Compound; Space group; Case; Functional; Remark; Applied uniaxial stress (σ > 0 for tension) [GPa]
cubic MoMnIrGe; F-43m; [001] axis strained uniaxially by +1%; DFT-r2SCAN; doubtful; 2.002